Computed values

| Crystal | Space group | Functional | Remark | Result |
|---|---|---|---|---|
| MgMnP (magnesium manganese phosphide) | #129 | hybrid DFT (HSE06) | - | net magnetization 1.33 μB per atom |
| TlSr2YCl8 (thallium strontium yttrium chloride) | #10 | hybrid DFT (HSE06) | - | theoretical Eg 5.10 eV |
| Ca2HfN2 (calcium hafnium nitride) | #166 | r2SCAN+rVV10 | - | lowest plasma energy ħω_p over all polarisations 1.39 eV; median-to-maximum ratio of the plasma frequencies along the three principal axes 1; planar-surface αs 54 %; luminous transmittance in daylight (10 nm film) 64 %; localised surface plasmon Q factor (−ε1/ε2) for 1064 nm light 0.95; reflectance at 1064 nm 63 % |
| intermetallic NaAu5Zn | #119 | vdW-DF-cx | doubtful: it includes the strain energy of another functional's geometry | ΔHf -0.16 eV/atom |
| AlCrO4 | Cmmm | r2SCAN+U | - | B 220 GPa |
| zirconium monoboride | #62 | DFT (PBEsol) | - | K0 179 GPa |
| Rb4AgBr5 (rubidium silver bromide) | #79 | r2SCAN+rVV10 shifted to the HSE06 gap | - | refractive index for 589 nm light polarised normal to the c axis 1.71; RI at 589 nm (along c) 1.70 |
| film of MoP (10-10) (P-6m2) on ScAlN2 (010) (Pmc21) [wurtzite (10-10)], fit 2 | - | r2SCAN+rVV10 with HSE06 band edges | this method failed a lab check: a barrier's change between two metals on one substrate | electron Schottky barrier 1.15 eV; hole Schottky barrier 3.06 eV |